Calculated properties

CaRh₃Si₂ [Imma, no. 74] / DFT-r2SCAN / mean Bader charge (Ca): 1.43 e / mean Bader charge (Rh): -0.90 e / mean Bader charge (Si): 0.64 e
W₃Sn [Pm-3n, no. 223] / DFT-PBEsol / bulk modulus: 262 GPa
Y₇Ni₂S₂ [Imm2, no. 44] / DFT-r2SCAN / states at the Fermi level: 0.63 per eV per atom
LaNiCuZn₂ [Imm2, no. 44] / DFT-r2SCAN / electrons per atom (filled shells, Cu 3d): 9.8 / band centre from the Fermi level (filled shells, Cu 3d): -3.08 eV / electrons per atom (filled shells, Zn 3d): 10 / band centre from the Fermi level (filled shells, Zn 3d): -7.47 eV
GaZr4N3 [P63/mmc] / r²SCAN+rVV10 / density: 7.08 g/cm³ / energy above competing phases: 36 meV/atom / cohesive energy: 6.84 eV/atom / states at Fermi level: 0.24 per eV per atom
Y₆AgGe₂S₁₄ [P1, no. 1] / DFT-r2SCAN / electron mass (at 7° from [110]): 12 m_e / electron mass (at 11° from [10−1]): 14 m_e / electron mass (at 12° from [1−11]): 30 m_e
La2Pt5Zn5 [Pmmm] / DFT-r2SCAN / absorption of a small sphere in water (400 to 700 nm): 23 μm²/μm³ / absorption of a small sphere in water (700 to 1350 nm): 5.2 μm²/μm³
TaNi₄Zn₃ [P4/mmm, no. 123] / DFT-r2SCAN / states at the Fermi level: 0.50 per eV per atom